Mg2Pt4In3 (space group Cmce) by DFT (r2SCAN) → energy width ΔE of the hyperbolic window 0.00 eV, mean imaginary dielectric constant ε₂ due to interband transitions at wavelengths of 800 to 2500 nm 47
cubic LaCd(110)/cubic BaZrO3(100) stack, coincidence cell 2 by r²SCAN+rVV10 (remark: this method failed a lab check: work of separation) → separation work 1.75 J/m²
Co9CuNbW (space group R3m) by MS0 (remark: doubtful: it includes the strain energy of another functional's geometry) → E_form -0.06 eV per atom
CaCu5In2 (space group Immm) by DFT (r2SCAN) → theoretical density 6.95 g cm⁻³